Calculated properties

We ran PBEsol on hexagonal CoCrGe [No. 194] (remark: other calculations of this phase find no net moment) and found that its magnetic moment is 2.17 μB per formula unit.

We ran r2SCAN on tetragonal W2Ta7La [No. 129] and found that its magnetic moment is 0.00 μB per formula unit.

We ran N12-SX on tetragonal MnLaNP [No. 129] and found that its magnetic moment is 1.82 μB per formula unit.

We ran r2SCAN+rVV10 on monoclinic TaHfLaO6 [No. 14] and found that its magnetic moment is 0.00 μB per formula unit.

We ran r2SCAN+D4 on trigonal Zr3Al2Te8Cl2 [No. 164] and found that its magnetic moment is 0.00 μB per formula unit.

We ran r2SCAN on orthorhombic Nb3B2N [No. 65] and found that its magnetic moment is 0.00 μB per formula unit.

When monoclinic thorium selenite (Th(SeO3)2) [No. 12] is calculated with r2SCAN+rVV10, the magnetic moment is 0.00 μB per formula unit.

When tetragonal AlInBr4 [No. 88] is calculated with r2SCAN+rVV10, the magnetic moment is 0.00 μB per formula unit.

When hexagonal dysprosium vanadate (DyVO4) [No. 180] is calculated with PBEsol (remark: 4f moments left out), the magnetic moment is 0.00 μB per formula unit.

We ran LDA on monoclinic CoSbSe [No. 10] and found that its magnetic moment is 0.00 μB per formula unit.

When Mn5Co6In [Cmmm] is calculated with r2SCAN (remark: another spin order may be lower), the magnetic moment is 20.14 μB per formula unit.

When monoclinic WHfRbCsB2O9 [No. 9] is calculated with r2SCAN, the magnetic moment is 0.00 μB per formula unit.

When triclinic NaN2O8 [No. 2] is calculated with r2SCAN+rVV10, the magnetic moment is 0.00 μB per formula unit.

We ran r2SCAN on orthorhombic Co6FeTi5 [No. 71] and found that its magnetic moment is 9.15 μB per formula unit.

We ran r2SCAN+U on monoclinic SrFe2Se4O12 [No. 10] and found that its magnetic moment is 0.00 μB per formula unit.

When FeCoAu2 [I4/mmm] is calculated with r2SCAN (remark: the magnetic order is undecided), the magnetic moment is 5.18 μB per formula unit.

We ran r2SCAN on cubic ZnPtPr2 [No. 225] (remark: 4f moments left out) and found that its magnetic moment is 0.00 μB per formula unit.

We ran PBEsol on La2CoAg3Si4 [C222] (remark: not the ground state) and found that its magnetic moment is 0.75 μB per formula unit.

We ran LDA on trigonal Pd9Pt2Mn [No. 164] (remark: doubtful; another spin order may be lower) and found that its magnetic moment is 4.94 μB per formula unit.

We ran r2SCAN on Hf3Si [P42/n] and found that its magnetic moment is 0.00 μB per formula unit.

We ran r2SCAN on Heusler-type trimanganese silicide and found that its magnetic moment is 1.0 μB per formula unit.

We ran r2SCAN+rVV10 on Rb2AgU3S8 [Cm] and found that its magnetic moment is 5.00 μB per formula unit.

We ran revTPSS on trigonal FeRuSrO6 [No. 162] (remark: not the ground state) and found that its magnetic moment is 2.85 μB per formula unit.

We ran r2SCAN on U3Ir3In3H2 [P-62m] and found that its magnetic moment is 0.00 μB per formula unit.